{"formula": "film of Ti3Pd5 on Si(001)", "xc": "r2SCAN with HSE06 band edges", "remark": "this method failed its lab check", "electron injection barrier [eV]": 0.45, "hole injection barrier [eV]": 0.67}
{"formula": "orthorhombic LaYO3(100)/tetragonal BiOI(001) interface", "xc": "r2SCAN+rVV10 with HSE06 band edges", "valence band offset of the film with respect to the substrate [eV]": 0.44}
{"formula": "Ga1 La8 Sn2", "sg": "C2/m", "xc": "DFT (r2SCAN)", "total magnetic moment per atom [μB/atom]": 0.09}
{"formula": "Ge6 Si1 Sn5", "sg": "P3m1", "case": "(0001)-plane biaxial strain: -3%, cell clamped out of plane", "xc": "AM05", "density of states within about 0.4 eV of the Fermi energy [states/eV per atom]": 0.099, "strain energy [meV per atom]": 22.70, "avg. in-plane stress (+ = tension) [GPa]": -4.675}
{"formula": "Cu4 La3 Zn7", "sg": "C2/m", "xc": "DFT (r2SCAN)", "remark": "metallic, and in good metals electrons carry most of the heat", "B/G": 2.75, "longitudinal sound velocity vL [km/s]": 3.99, "transverse elastic wave velocity vt [km/s]": 1.98, "average speed of sound [km/s]": 2.22, "T_Debye [K]": 251, "minimal lattice thermal conductivity (k_min) [W/(m·K)]": 0.64}
{"formula": "Co2 Cu1 Ni3", "sg": "P-3m1", "xc": "DFT (r2SCAN)", "Drude plasma energy ħΩ_p [eV]": 6.10, "rms electron group velocity at EF [×10⁵ m/s]": 4.24, "ρλ [×10⁻¹⁶ Ω m²]": 8.00, "ωp,min [eV]": 5.75, "maximum plasma frequency [eV]": 6.27, "product of resistivity and electron mean free path along the most favourable axis [×10⁻¹⁶ Ω m²]": 7.36}
{"formula": "Ba3 O5 Si1", "sg": "I4/mcm", "case": "for T = 300 K", "xc": "DFT (r2SCAN)", "lattice contribution to the thermal conductivity [W/(m·K)]": 1.4, "κL (isotopically pure) [W/(m·K)]": 1.4, "phonon thermal conductivity for a grain size of 100 nm [W/(m·K)]": 1.3, "lattice thermal diffusivity αL [mm²/s]": 0.72, "CV/V [MJ/(m³ K)]": 2.00}
{"formula": "Hg2Nb2O7 pyrochlore", "xc": "r2SCAN, on the structure from r2SCANh", "optical relative permittivity at the r²SCAN level": 6.85}
{"formula": "Cs2 Li1 O4 V1", "sg": "Cmc2_1", "xc": "DFT (r2SCAN)", "high-frequency dielectric constant ε∞": 2.95, "lattice contribution to the static dielectric constant": 4.89, "refraction index": 1.72, "double refraction": 0.018, "sub-bandgap reflectance": 0.070, "clamped-ion polarisability [Å³ per formula unit]": 14.2}
{"formula": "ordered Mg0.2Zn0.8S", "sg": "I-4", "xc": "hybrid DFT (HSE06)", "computed VBM–CBM gap [eV]": 3.59}
{"formula": "monoclinic ZrO2", "sg": "P21/c", "case": "Ca on Zr's site next to Ga on Zr's site", "xc": "DFT (r2SCAN)", "remark": "the host may rearrange around Ca_Zr–Ga_Zr(-1); a level of Ca_Zr–Ga_Zr may be missing", "metastable E(-1/-2) - E_VBM [eV]": 1.10}
{"formula": "RbTaSi3O9", "sg": "P-6c2", "xc": "r2SCAN + SOC", "magnitude of the valence-band spin splitting [meV]": 0.00, "conduction-band spin splitting Δc [meV]": 52}
{"formula": "CrMn2SnN", "sg": "P4/mmm", "xc": "DFT (r2SCAN)", "Re εr at 633 nm wavelength": 0.40, "ε2 at 633 nm": 21}
{"formula": "beta-InSe", "case": "P_Se, at the defect's most favorable μ limit", "xc": "r2SCAN+rVV10 with HSE06 band edges", "formation energy (EF = Eg/2) [eV]": 0.97}
{"formula": "Al2 Ge1 Mg2 Te3", "sg": "P2_1", "xc": "hybrid DFT (HSE06)", "computed direct gap Eg^dir [eV]": 1.62, "density ρ [g/cm³]": 3.85, "ΔE vs. competing phases [meV per atom]": 72}
{"formula": "La2ZnSnS5", "sg": "Cmc21", "xc": "HSE06 + SOC", "intrinsic σ/τ along the a axis at 600 K [×10¹⁸ per Ω m s]": 0.00018, "intrinsic σ/τ along the a axis at 900 K [×10¹⁸ per Ω m s]": 0.011, "undoped electrical conductivity over relaxation time along the b axis at 600 K [×10¹⁸ per Ω m s]": 0.00010, "undoped electrical conductivity over relaxation time along the b axis at 900 K [×10¹⁸ per Ω m s]": 0.0059, "c-axis electrical conductivity per relaxation time σ/τ of the undoped material at 600 K [×10¹⁸ per Ω m s]": 0.00014, "c-axis electrical conductivity per relaxation time σ/τ of the undoped material at 900 K [×10¹⁸ per Ω m s]": 0.0091}
{"formula": "K2PbSe2O8", "sg": "R-3m", "xc": "DFT-PBEsol", "remark": "without LO-TO splitting", "top zone-centre optical mode [cm-1]": 876}
{"formula": "F6 Mg1 Sn1", "sg": "Fm-3m", "xc": "DFT-PBEsol", "ΔEf [eV/atom]": -2.92}
{"formula": "KNdS2", "sg": "R-3m", "case": "N on S's site, in the growth that favours it most", "xc": "r2SCAN+rVV10 with HSE06 band edges", "remark": "further charges may be stable", "formation energy (EF = Eg/2) [eV]": 1.41}
{"formula": "Cu1 Lu2 O14 S2 Te2", "sg": "P-1", "xc": "r2SCAN+U", "Cu quadrupolar coupling constant CQ (absolute value) [MHz]": 98.3, "Cu NQR frequency ν_NQR (highest line) [MHz]": 49.3, "Vzz(Te) [×10²¹ V/m²]": -49.6, "EFG asymmetry parameter η at the Te site": 0.13, "Vzz(S) [×10²¹ V/m²]": -1.64, "EFG asymmetry parameter η at the S site": 0.18}
{"formula": "Ca2B8O13(OH)2", "sg": "P-1", "xc": "DFT (r2SCAN)", "modulus of rigidity [GPa]": 36.1, "Young's modulus of elasticity [GPa]": 90.6, "Poisson's ratio σ": 0.25, "density ρ [g/cm³]": 2.58, "hydrostatic bulk modulus [GPa]": 53.2, "Ranganathan–Ostoja-Starzewski anisotropy index": 2.0}
{"formula": "CsSnI2Cl", "sg": "Cm", "xc": "r2SCAN+rVV10 shifted to the HSE06 gap", "computed energy difference ΔE (absorption onset minus band gap) [eV]": 0.04, "photon energy hν at the 10 per micron onset of direct absorption [eV]": 1.71, "coefficient of direct absorption for 589 nm light [per μm]": 22, "ideal solar cell efficiency for a 0.5 μm thick absorber with direct absorption only [%]": 22.6}
{"formula": "Ru1 Si3 Sr1", "sg": "I4mm", "case": "99Ru Mössbauer spectrum", "xc": "DFT (r2SCAN)", "Ru Mössbauer isomer shift with respect to ruthenium metal [mm/s]": -0.16, "Ru quadrupole interaction eQV_zz [mm/s]": -0.14, "Vzz(Ru) [×10²¹ V/m²]": -1.76, "EFG asymmetry parameter η at the Ru site": 0.00}
{"formula": "C4H4B2N20", "sg": "P-1", "xc": "r2SCAN+rVV10 shifted to the HSE06 gap", "zero-frequency electronic refractive index": 1.87, "high-frequency dielectric constant ε∞": 3.49, "refractive index at a wavelength of 589 nm": 1.94, "Δn(λ → ∞)": 0.177, "birefringence at a wavelength of 589 nm": 0.175, "Vd": 13}
{"formula": "Na2Sn2Se3", "sg": "I213", "case": "start: r²SCAN", "xc": "G₀W₀@r2SCAN", "lowest direct Eg^QP (G0W0 from r2SCAN) [eV]": 1.56, "minimum direct gap minus fundamental gap from G0W0 on top of r2SCAN [eV]": 0.05}
{"formula": "TaAl3", "sg": "P4/mmm", "xc": "DFT (r2SCAN)", "incompressibility [GPa]": 120}
{"formula": "Lu2CAt2", "sg": "P-3m1", "case": "at 600 K", "xc": "r2SCAN+rVV10", "upper cut-off frequency enclosing 50% of the integrated spectral thermal conductivity κ(ω) for 100 nm grains [cm-1]": 50, "upper cut-off frequency enclosing 90% of the integrated spectral thermal conductivity κ(ω) for 100 nm grains [cm-1]": 111}
{"formula": "Ba1 F6 Pd1", "sg": "R-3m", "xc": "DFT (r2SCAN)", "minimum Pd–F interatomic distance [Å]": 1.92, "minimum Ba–F interatomic distance [Å]": 2.81}
{"formula": "Ga1 Ge1 La1 Mg2", "sg": "I4mm", "xc": "DFT (r2SCAN)", "μ0M [T]": 0.037, "spin polarization at the Fermi level [%]": 5}
{"formula": "F1 O1 Ru1", "sg": "P4_12_12", "xc": "hybrid DFT (HSE06)", "computed VBM–CBM gap [eV]": 0.00}
{"formula": "Sc5CoAu2", "sg": "Pbam", "xc": "DFT (r2SCAN)", "volume-normalised absorption cross-section of a small spherical particle in water over 400–700 nm [μm²/μm³]": 17, "volume-normalised absorption cross-section of a small spherical particle in water over 700–1350 nm [μm²/μm³]": 6.3}
{"formula": "Ba2 Lu1 O4(001)", "sg": "I4/mmm", "case": "O-terminated, with Ba beneath", "xc": "DFT (r2SCAN)", "work function φ [eV]": 3.69}